Simulation summary

- Y2Fe3Ir2B4 (space group Fmmm): r2SCAN meta-GGA volume 12.4 Å³/atom
- Au₅Cu₂Mn (space group Pbam): r2SCAN meta-GGA volume 15.8 Å³/atom
- Ag2GeTe3 (space group Imm2): r2SCAN+rVV10 volume 30.8 Å³/atom
- Tl₂RbFrCl₈ (space group I4̄): r2SCAN+rVV10 volume 34.2 Å³/atom
- VFeO₃ (space group R3̄): r2SCAN+U volume 10.1 Å³/atom
- Cd5Ir6Al (space group Immm): r2SCAN+SOC volume 16.1 Å³/atom
- TcSn₂Zr₁₂SiO₃₂ (space group Fmm2): r2SCAN meta-GGA volume 11.1 Å³/atom
- Ta₂H₃ (space group R3̄c): r2SCAN meta-GGA volume 8.6 Å³/atom
- BeGeSi₂As₂ (space group Cmc2₁): r2SCAN meta-GGA volume 19.8 Å³/atom
- GaO (space group Imm2), -0.5% uniaxial strain along [010]: GFN1-xTB (tight binding) volume 16.6 Å³/atom
- HfMoSn2S8 (space group C2/m), -0.8% biaxial strain in the (001) plane: GGA-PBEsol volume 22.0 Å³/atom
- ZnMgO₂ (space group Cm): PET-OMat-S (machine-learned potential) volume 12.3 Å³/atom